First-principles data

1. Cu1 Mo1 Pt1 Ta1 in Pmmm: r2SCAN meta-GGA volume of the conventional unit cell 59.87 Å³, number of atoms in the cell 4
2. Al1 Na1 S1 Te1 in I2₁2₁2₁: DFT (PBEsol) volume of the conventional unit cell 427.2 Å³, number of atoms in the cell 16